Computed values

crystal & space group & case & method & remark & result & experiment \\
\hline
NbAuSe$_{4}$ & P2$_{1}$/c & spin polarization neglected & r2SCAN+rVV10 & - & crystallographic density D$_{x}$ 7.47 g/cm³; cohesive energy E$_{c}$ 4.11 eV per atom; density of states at the Fermi level 0.255 per eV per atom & - \\
AlAsO$_{4}$ (aluminium arsenate) & Cmmm & - & DFT-r2SCAN & - & crystallographic density D$_{x}$ 5.133 g/cm³; average distance from each atom to its closest neighbor 1.828 angstrom; unit-cell parameter a 5.995 angstrom; b-axis lattice constant 6.328 angstrom; c 2.829 angstrom; minimum distance from Al to any other atom 1.855 angstrom & AlAsO4 (trigonal, P3121): density = 3.25 g/cm³ (298 K) \\
a-Al$_{0.74}$B$_{0.26}$O$_{1.5}$ & - & - & r2SCAN+rVV10 & a learned potential made the glass & mass density ρ$_{m}$ 2.93 g/cm³ & - \\
Zn$_{16}$Cu$_{7}$Zr$_{6}$ & Fm$\bar{3}$m & - & DFT-r2SCAN & - & crystallographic density D$_{x}$ 7.85 g/cm³; E$_{hull}$ (compound itself excluded from the hull) -7 meV/atom; cohesive energy E$_{c}$ 3.21 eV per atom; density of states at the Fermi level 0.43 per eV per atom & - \\
cubic cadmium(II) fluoride & - & - & rev-vdW-DF2 & - & crystallographic density D$_{x}$ 6.210 g/cm³; average distance from each atom to its closest neighbor 2.355 angstrom; unit-cell parameter a 5.439 angstrom; mean distance between the cadmium site and the 6 closest atoms 2.355 angstrom & density = 6.33 g/cm³ (298 K), a = 5.39 Å (cF12) \\
Ni$_{2}$YC$_{2}$ & Cmcm & - & DFT-r2SCAN & - & crystallographic density D$_{x}$ 6.81 g/cm³; E$_{hull}$ (compound itself excluded from the hull) 95 meV/atom; cohesive energy E$_{c}$ 6.00 eV per atom; density of states at the Fermi level 0.44 per eV per atom & - \\
tetragonal YC2 & I4/mmm & - & r2SCAN+rVV10 & - & crystallographic density D$_{x}$ 4.53 g/cm³; E$_{hull}$ (compound itself excluded from the hull) 49 meV/atom; cohesive energy E$_{c}$ 6.97 eV per atom; density of states at the Fermi level 0.24 per eV per atom & density = 4.528 g/cm³ (CaC2 type), cohesive energy = 6.81 eV per atom (tetragonal, atomization energy from thermochemical data at 298 K) \\
BiNi$_{6}$La$_{12}$ & Im$\bar{3}$ & - & DFT-r2SCAN & - & crystallographic density D$_{x}$ 6.80 g/cm³ & - \\
Fe4Ni2GaSn & P-4m2 & - & DFT-PBEsol & - & crystallographic density D$_{x}$ 9.006 g/cm³; average distance from each atom to its closest neighbor 2.484 angstrom; unit-cell parameter a 4.043 angstrom; c 5.968 angstrom; mean distance between the tin site and the 14 closest atoms 2.710 angstrom & - \\
a-As$_{54}$Te$_{46}$ & - & - & a learned potential & - & dens. 5.284 g/cm³; atomic density (N) 32.090 atoms/nm³; average coordination number Z 2.663 & - \\
a-Ga$_{10}$S$_{48.8}$Sb$_{24}$Se$_{17.2}$ & - & - & a learned potential & - & dens. 4.128 g/cm³; atomic density (N) 38.013 atoms/nm³ & - \\
Sr6Mg19Al4 & F-43m & - & DFT-r2SCAN & - & crystallographic density D$_{x}$ 2.34 g/cm³; E$_{hull}$ (compound itself excluded from the hull) 2 meV/atom; cohesive energy E$_{c}$ 2.11 eV per atom; density of states at the Fermi level 0.46 per eV per atom & - \\
Zn3SbTe2 & P3m1 & - & r2SCAN+rVV10 & - & crystallographic density D$_{x}$ 5.70 g/cm³; E$_{hull}$ (compound itself excluded from the hull) 77 meV/atom; cohesive energy E$_{c}$ 2.42 eV per atom; density of states at the Fermi level 0.32 per eV per atom & - \\
a-Ge$_{26}$Se$_{38}$Te$_{36}$ & - & - & r2SCAN+rVV10 & a learned potential made the glass & dens. 4.773 g/cm³; E 17.607 GPa; average atomic coordination 2.557; average bond length 2.519 angstrom; formation energy per atom -0.074 eV per atom & - \\
Cu2ZnSiS4 & Pmn21 & - & DFT-r2SCAN & - & crystallographic density D$_{x}$ 4.04 g/cm³; E$_{hull}$ (compound itself excluded from the hull) -15 meV/atom; cohesive energy E$_{c}$ 3.90 eV per atom & density = 3.968 g/cm³ (wurtz-stannite, 300 K, X-ray) \\
Mn3Si2Se6 & P-31c & - & r2SCAN+rVV10 & - & crystallographic density D$_{x}$ 4.76 g/cm³; E$_{hull}$ (compound itself excluded from the hull) -2 meV/atom; cohesive energy E$_{c}$ 4.01 eV per atom & - \\
CuRu$_{2}$Co & P4/mmm & - & DFT-r2SCAN & - & crystallographic density D$_{x}$ 10.76 g/cm³; average distance from each atom to its closest neighbor 2.567 angstrom; unit-cell parameter a 2.612 angstrom; c 7.346 angstrom; mean distance between the ruthenium site and the 12 closest atoms 2.607 angstrom & - \\
forsterite (Mg2SiO4) & Pnma & - & DFT-r2SCAN & - & crystallographic density D$_{x}$ 3.23 g/cm³; E$_{hull}$ (compound itself excluded from the hull) -28 meV/atom; cohesive energy E$_{c}$ 5.86 eV per atom & density = 3.22 g/cm³ (forsterite, theoretical density) \\
Co$_{2}$Fe$_{2}$VO$_{10}$P & C2 & - & r2SCAN+U & - & crystallographic density D$_{x}$ 4.24 g/cm³; E$_{hull}$ (compound itself excluded from the hull) 32 meV/atom & - \\
InAcTeSe & I$\bar{4}$m2 & - & rev-vdW-DF2 & - & crystallographic density D$_{x}$ 6.40 g/cm³; E$_{hull}$ (compound itself excluded from the hull) 143 meV/atom & - \\
ordered Ba$_{5}$As$_{0.5}$P$_{2.5}$ & Amm2 & - & DFT-r2SCAN & - & crystallographic density D$_{x}$ 4.598 g/cm³; average distance from each atom to its closest neighbor 3.269 angstrom; unit-cell parameter a 7.703 angstrom; b-axis lattice constant 16.16 angstrom; c 9.303 angstrom; average distance between As and its 7 nearest neighbours 3.385 angstrom & - \\
Ga$_{2}$PtSrSi & Imm2 & - & DFT-r2SCAN & - & crystallographic density D$_{x}$ 7.75 g/cm³ & - \\
MgAg4Sn & F-43m & - & DFT-PBEsol & - & crystallographic density D$_{x}$ 8.371 g/cm³; average distance from each atom to its closest neighbor 2.873 angstrom; unit-cell parameter a 7.696 angstrom; mean distance between the magnesium site and the 16 closest atoms 3.226 angstrom & - \\
ordered Cd$_{0.6}$Mg$_{0.4}$Te & Imm2 & - & DFT-r2SCAN & - & crystallographic density D$_{x}$ 4.906 g/cm³; average distance from each atom to its closest neighbor 2.814 angstrom; unit-cell parameter a 4.616 angstrom; b-axis lattice constant 23.03 angstrom; c 6.519 angstrom; mean distance between the magnesium site and the 4 closest atoms 2.801 angstrom & - \\
Nb3Te2 & I4/mmm & - & r2SCAN+D3 & - & crystallographic density D$_{x}$ 7.96 g/cm³; E$_{hull}$ (compound itself excluded from the hull) 7 meV/atom; density of states at the Fermi level 0.51 per eV per atom & - \\
Mo$_{2}$TiNb & Imm2 & - & DFT-r2SCAN & - & crystallographic density D$_{x}$ 8.475 g/cm³; average distance from each atom to its closest neighbor 2.708 angstrom; unit-cell parameter a 3.186 angstrom; b-axis lattice constant 4.447 angstrom; c 9.201 angstrom; mean distance between the titanium site and the 8 closest atoms 2.802 angstrom & - \\
MoZnN$_{2}$ & P6$_{3}$mc & - & DFT-r2SCAN & - & crystallographic density D$_{x}$ 7.52 g/cm³; E$_{hull}$ (compound itself excluded from the hull) 15 meV/atom; cohesive energy E$_{c}$ 4.59 eV per atom & - \\
2H-tungsten diselenide & - & - & r2SCAN+rVV10 & - & crystallographic density D$_{x}$ 9.15 g/cm³; E$_{hull}$ (compound itself excluded from the hull) -614 meV/atom; cohesive energy E$_{c}$ 5.21 eV per atom & density = 9 g/cm³ (hexagonal), cohesive energy = 5.13 eV per atom (heats of formation) \\
AuBaTeF & P4/nmm & - & r2SCAN+rVV10 & - & crystallographic density D$_{x}$ 8.37 g/cm³ & - \\
VF$_{3}$ (vanadium(III) fluoride) & Pm$\bar{3}$m & - & DFT-PBEsol & - & crystallographic density D$_{x}$ 3.174 g/cm³; average distance from each atom to its closest neighbor 1.918 angstrom; unit-cell parameter a 3.837 angstrom; mean distance between the vanadium site and the 6 closest atoms 1.918 angstrom & VF3 (rhombohedral, R-3c): density = 3360 kg/m³ \\
CdC2O4 & P21/c & - & r2SCAN+rVV10 & - & crystallographic density D$_{x}$ 4.16 g/cm³; E$_{hull}$ (compound itself excluded from the hull) 88 meV/atom; cohesive energy E$_{c}$ 5.33 eV per atom & - \\
a-La$_{2}$O$_{3}$-MgO (40 mol% MgO, balance La$_{2}$O$_{3}$) & - & - & r2SCAN+rVV10 & a learned potential made the glass & mass density ρ$_{m}$ 5.69 g/cm³ & - \\